Simulation summary

Mg<sub>3</sub>WAs<sub>3</sub> (Cmcm, no. 63) by DFT-HSE06 -> conventional cell volume 557.0 Å³, number of formula units Z 4
BaSrCl<sub>4</sub> (R-3m, no. 166) by DFT-HSE06 -> cell volume V (hexagonal axes, 18 atoms) 555.3 Å³
Sr2AgAu6Al (C2/m) by DFT-r2SCAN -> volume of the unit cell 472.4 Å³, number of formula units Z 2
Ti<sub>6</sub>GaC (R-3, no. 148) by DFT-r2SCAN -> unit cell volume (hexagonal axes) 373.0 Å³, number of atoms in the cell 24